Calculated properties

BaCuScS3 (Cmcm) | r2SCAN | elastic stiffness constant C$_{11}$: 135 GPa | elastic stiffness constant C$_{12}$: 41.6 GPa | elastic stiffness constant C$_{13}$: 27.6 GPa | elastic stiffness constant C$_{22}$: 103 GPa | elastic stiffness constant C$_{23}$: 36.2 GPa | elastic stiffness constant C$_{33}$: 139 GPa